r²SCAN+rVV10 run on TlBi2F7 (P21/c) finished: cell volume = 656.8 Å³, number of atoms in the cell = 40
PBE+D3(BJ) run on 1T'-tantalum(IV) telluride (C2/m) finished: unit cell volume = 453.9 Å³, number of atoms in the cell = 18
DFT-r2SCAN run on Mg4SnSiO8 (F-43m) finished: volume of the unit cell (56 atoms) = 578.7 Å³
DFT-r2SCAN run on Mg₂AuGa (P2₁/m) finished: volume of the unit cell = 148.4 Å³, number of formula units Z = 2, volume per atom = 18.55 Å³
DFT-HSE06 run on MgHgTe₂ (I4̄2d) finished: conventional cell volume = 554.6 Å³, number of formula units Z = 4
r²SCAN+rVV10 run on L12 TaIr₃ finished: cell volume V = 58.75 Å³, number of atoms in the cell = 4
vdW-DF3-opt2 run on Ni3GeTe2 (P63/mmc) finished: conventional cell volume = 216.6 Å³, number of atoms in the cell = 12, volume per atom = 18.05 Å³
DFT-r2SCAN run on Pb₂HfO₄ (I4/mmm) finished: unit-cell volume (Z = 2) = 231.8 Å³, volume per atom = 16.56 Å³
DFT-r2SCAN run on Fe₄GaS₈ (F4̄3m) finished: cell volume (Z = 4) = 879.3 Å³
r²SCANh run on Cu₂₄As₇S₃₂I (Cm) finished: volume of the conventional unit cell = 2348 Å³, number of formula units Z = 2
DFT-HSE06 run on Cs₃(NO₂)₂(N₃) (Imm2) finished: cell volume V = 632.4 Å³, number of formula units Z = 2
PET-OMAD-S (machine-learned potential) run on In₆PAs₄Sb (R3) finished: unit cell volume (hexagonal axes, Z = 3) = 1033 Å³, volume per atom = 28.71 Å³
BLYP run on MgTaCo₆ (P4/mmm) finished: unit-cell volume = 101.5 Å³, number of atoms in the cell = 8
DFT-PBE run on BST 50/50 (BaSrTi₂O₆) (P4mm) finished: volume of the conventional unit cell (10 atoms) = 128.7 Å³, volume per atom = 12.87 Å³
DFT-r2SCAN run on PbRuO(BO₃) (Pnma) finished: unit-cell volume = 355.3 Å³, number of atoms in the cell = 28
PBE+D3(BJ) run on InB₅N₆ (P6̄m2) finished: cell volume = 135.3 Å³, number of atoms in the cell = 12